DFT results

DFT-r2SCAN gives La2FeB10 (Pbam) an E_above_hull of 0.0 meV atom⁻¹, a cohesive energy Ec of 6.31 eV per atom, a total density of states (TDOS) at EF of 0.17 per eV per atom, a band-structure Sommerfeld coefficient γ_band of 5.2 mJ/(mol K²) and a density ρ of 5.37 g/cm³.